Q: What does r²SCAN give for trigonal BaSi2 (spin-orbit: if heavy)?
A: The logarithmic average phonon frequency ω_log in r2SCAN, including any spin-orbit correction is 21.3 meV, the defect-free London length λ_L calculated with r2SCAN, including the spin-orbit correction if any is 66 nm, the intrinsic coherence length ξ_0 (r²SCAN, SOC-corrected where applicable) is 6229 nm and the λ⟨ω²⟩ (r2SCAN, with any SOC correction) is 253 meV².